DFT results

Task: estimate the SevenNet-l3i5 (machine-learned potential) result for BaCa2MgSi2O8 (space group P-3).
Answer: E_f -2.99 eV/atom

Q: What does r2SCAN meta-GGA give for ordered Cs0.5Rb0.5TcO4 (space group R-3m)?
A: The E_f is -1.83 eV/atom.

Task: estimate the r²SCAN+U result for Fe3SbP6O24 (space group R3).
Answer: E_f -1.96 eV/atom

Q: What does vdW-DF2 give for ordered LiMg0.5Zn0.5H3 (space group R3)?
A: The E_f is -0.27 eV/atom.